First-principles data

compound & space group & theory & peak p-type ZT at 600 K with the lattice thermal conductivity scaled from 300 K \\
\hline
AlCdSbTe & R3m, #160 & derived from AMSET without the carriers' screening of phonons (r2SCAN's bands fitted to HSE06's, with spin-orbit coupling), and from the phonons' Boltzmann equation (r2SCAN+rVV10) & 0.218 \\